| crystal | space group | case | observed | method | calculated band gap E$_g$ [eV] |
|---|---|---|---|---|---|
| BaPt$_2$Zn$_4$ | P4$_2$/mnm, #136 | - | - | r2SCAN meta-GGA | 0.0 |
| Co$_3$NiSi$_6$V$_2$ | Fmm2, #42 | - | - | r2SCAN meta-GGA | 0.0 |
| BiLiRb$_2$ | Cmcm, #63 | +2% (001) biaxial strain | - | HSE06 hybrid DFT | 0.7 |
| CPb$_6$Si$_3$ | I$\bar{4}$m2, #119 | - | - | HSE06 hybrid DFT | 0.0 |
| Fe2CoPdNi2 | - | (100) film, about 11 Å thick (on the ordered crystal's own axes) | - | HSE06 hybrid DFT | 0.0 |
| C$_{16}$H$_{28}$N$_2$O$_4$ | P$\bar{1}$, #2 | - | - | HSE06 hybrid DFT | 4.5 |
| MgO | F-43m | - | MgO (NaCl type, Fm-3m): band gap = 8.0 eV | HSE06 hybrid DFT | 5.3 |
| Mg2Sn2As3P | C2 | - | - | HSE06 hybrid DFT | 1.5 |